At the r²SCAN level, Ba2Sr3CaMg2Si4O16 in Pm shows a powder d of 0.08 pm/V, a largest d with pump and harmonic polarised alike of 0.12 pm/V and a Miller ratio of 0.008 pm/V.